[r2SCAN] rhombohedral NiO3Pt(11-20) surface (space group No. 148), film thickness 5.1 Å (remark: not the ground state): mean distance to the nearest neighbour = 1.891 Å, distance between the film's outermost nuclei = 5.065 Å, shortest distance between two atoms = 1.827 Å
[HSE06] orthorhombic AuGaSe2(0 1 0) surface (space group No. 33), film thickness 8.5 Å: mean distance to the nearest neighbour = 2.407 Å, distance between the film's outermost nuclei = 8.102 Å, shortest distance between two atoms = 2.375 Å
[r²SCAN+D3(BJ)] rhombohedral Al2MgSe4 (space group No. 166), at the lattice parameters of MgAl2S4: mean distance to the nearest neighbour = 2.317 Å, mean distance from the Se site to its first shell of neighbours = 2.342 Å
[r2SCAN] rhombohedral AuNiYZn (space group No. 160), at the lattice parameters of YNiCuZn: mean distance to the nearest neighbour = 2.564 Å, mean distance from the Au site to its 10 nearest neighbours = 2.745 Å
[PBEsol] AgTe2Zn, (110)-oriented film, thickness ≈ 9 Å, S substituted for the outermost Te: mean distance to the nearest neighbour = 2.455 Å, height between the outermost atoms = 7.029 Å, distance from a replaced site to the nearest atom of the rest of the film = 2.240 Å
[r2SCAN] monoclinic AsBi3Se3(0 1 0) surface (space group No. 11), film thickness 8.4 Å: mean distance to the nearest neighbour = 2.721 Å, distance between the film's outermost nuclei = 6.591 Å, shortest distance between two atoms = 2.612 Å
[r2SCAN] tetragonal Al4Cu3Ti (space group No. 123), at the lattice parameters of TiCu3Zn4: mean distance to the nearest neighbour = 2.576 Å, mean distance from the Al site to its 12 nearest neighbours = 2.665 Å
[r2SCAN] CaCoGa4 (space group Pmma), (001) surface, 13.5 Å film: mean distance to the nearest neighbour = 2.522 Å, distance between the film's outermost nuclei = 11.97 Å, shortest distance between two atoms = 2.291 Å